BaCo2Si in Pmmn; WC (remark: another spin order may be lower); total magnetic moment 2.44 μB/formula unit
As2Os3P4 in Pmn2_1, #31; r2SCAN; total magnetic moment 0.00 μB/formula unit
Co4MnTi in F-43m, #216; PBEsol; total magnetic moment 7.77 μB/formula unit
As3STh2 in P4mm, #99; r2SCAN; total magnetic moment 0.00 μB/formula unit
Li3O6SbZn2 in C2/m, #12; r2SCAN; total magnetic moment 0.00 μB/formula unit
O5U2 in Cmcm, #63; r2SCAN+U; total magnetic moment 0.00 μB/formula unit
CF7Ti in P2_1, #4; r2SCAN+U+rVV10; total magnetic moment 0.00 μB/formula unit
F6H3OP in R3, #146; PBE; total magnetic moment 0.00 μB/formula unit
SeTe2V3 in P-6m2, #187; PBE (remark: another spin order may be lower); total magnetic moment 5.89 μB/formula unit
BaCuH5Sr in Ama2, #40; r2SCAN+rVV10; total magnetic moment 0.00 μB/formula unit
B2LaLuO6 in R-3, #148; r2SCAN; total magnetic moment 0.00 μB/formula unit
CSc3 in R-3m, #166; r2SCAN+rVV10; total magnetic moment 0.00 μB/formula unit
BiCo2Y5 in I4/mcm, #140; r2SCAN; total magnetic moment 0.00 μB/formula unit
BaGeO6Te in P312, #149; HSE06; total magnetic moment 0.00 μB/formula unit
Ga2GeNa2S6 in Fdd2, #43; r2SCAN; total magnetic moment 0.00 μB/formula unit
Ba2SnTe4 in Ama2, #40; r2SCAN+rVV10; total magnetic moment 0.00 μB/formula unit
YTiPdCu in F-43m; r2SCAN+SOC (remark: doubtful: the run may have ended in a false, metastable or unconverged electronic or spin state); total magnetic moment 0.01 μB/formula unit
Ge2PdPtTh in P4/nmm, #129; PBE; total magnetic moment 0.00 μB/formula unit
GeO4Ti in I4_1md, #109; r2SCAN; total magnetic moment 0.00 μB/formula unit
LaAlGe in I41md; r2SCAN; total magnetic moment 0.00 μB/formula unit
RbCrSe2 in R3m; r2SCAN+rVV10 (remark: the magnetic order is undecided); total magnetic moment 3.0 μB/formula unit
β-pyrochlore CsO6Os2; BLYP; total magnetic moment 0.00 μB/formula unit
Rb2TlNpBr6 in P21/c; r2SCAN+U; total magnetic moment 4.0 μB/formula unit
wolframite NiO4W; r2SCANh; total magnetic moment 0.00 μB/formula unit
CeFr2I6Li in Fm-3m, #225; r2SCAN+U; total magnetic moment 1.0 μB/formula unit
BNdPt3 in P4mm, #99; PBE (remark: 4f moments left out); total magnetic moment 0.00 μB/formula unit
BeF5Sb in P-3m1, #164; r2SCAN+rVV10; total magnetic moment 0.00 μB/formula unit
La5Mo2O12 in C2/m, #12; r2SCAN (remark: the magnetic order is undecided); total magnetic moment 1.00 μB/formula unit
vacancy-ordered double perovskite Cl6Rb2Ti; r2SCAN+rVV10; total magnetic moment 0.00 μB/formula unit
Ge3Pt2 in Pnma, #62; r2SCAN; total magnetic moment 0.00 μB/formula unit
PbCd2Ni2O6 in C2/m; r2SCAN+U; total magnetic moment 0.00 μB/formula unit
B2PtTi2 in Cmmm, #65; r2SCAN; total magnetic moment 0.00 μB/formula unit